Simulation summary

[HSE06 hybrid DFT] Al3GeCN3 [Pm]: formation energy per atom = -0.9 eV per atom
[MACE-MPA-0 (machine-learned potential)] Ta3NbVN5 [P3m1]: formation energy per atom = -1.0 eV per atom
[DFT (PBEsol)] Ag4SiGeS2Te4 [Cm], 2 + 2 superlattice: formation energy per atom = -0.1 eV per atom
[r2SCAN meta-GGA] KGdGe2O6 [C2/c]: formation energy per atom = -2.4 eV per atom
[r²SCAN+U+rVV10] FeWO3F3 [R3]: formation energy per atom = -2.4 eV per atom
[vdW-DF-cx] WReSeTe3 [P3m1]: formation energy per atom = 0.0 eV per atom
[vdW-DF] LiRuS3 [R-3] (remark: doubtful: it includes the strain energy of another functional's geometry): formation energy per atom = -0.6 eV per atom
[r2SCAN meta-GGA] SrPd4As3 [P4/mmm]: formation energy per atom = -0.6 eV per atom
[r2SCAN meta-GGA] Os2MnAl [Fm-3m]: formation energy per atom = -0.3 eV per atom
[r²SCAN+rVV10] Y6Bi2AsTe3 [C2/m]: formation energy per atom = -1.5 eV per atom
[rev-vdW-DF2] CsMnBr3 [P63/mmc]: formation energy per atom = -1.3 eV per atom
[DFT (PBEsol)] Hg2STe [R3m]: formation energy per atom = -0.1 eV per atom